1. Na2Te [P6_3/mmc]: PBE+D4 volume of the unit cell 163.7 Å³, number of atoms in the cell 6
2. GeSiO4 [I4_1md]: PET-OMat-S+D3(BJ) (machine-learned potential) unit-cell volume 209.5 Å³, number of formula units Z 4
3. MnTa3Se8 [Imm2]: r2SCAN+rVV10 volume of the unit cell (24 atoms) 522.2 Å³
4. Ta3Nb5 [Pmmm]: optB88-vdW volume of the unit cell 145.0 Å³, number of formula units Z 1
5. ScIn2GaN4 [Cm]: r²SCAN unit cell volume 184.7 Å³, number of formula units Z 2
6. HgSe [Pmmn]: PBEsol unit cell volume (Z = 6) 377.8 Å³
7. CdTe3 [C2/c]: r2SCAN+rVV10 volume of the conventional unit cell (Z = 12) 1553 Å³
8. BaSrPt2Ga2Sn4 [Amm2]: HSE06 cell volume (20 atoms) 493.7 Å³
9. Gd2PbGe2 [P4/mbm]: PBE+U unit-cell volume 249.5 Å³, number of atoms in the cell 10, volume per atom 24.95 Å³
10. ScSbSe3 [R3m]: r2SCAN+D4 unit cell volume (hexagonal axes, Z = 3) 384.8 Å³
11. V3MnRe2Co3Pt3 [P-1]: PBEsol (remark: doubtful: it relaxed to a cell whose proportions differ from the given one's by over 8%) unit-cell volume (12 atoms) 152.7 Å³
12. Re5B7 [P6_3/mmc]: r²SCAN cell volume 234.7 Å³, number of formula units Z 2, volume per atom 9.780 Å³